GeSi [R-3m] / r2SCAN / magnetic moment: 0.00 μB/formula unit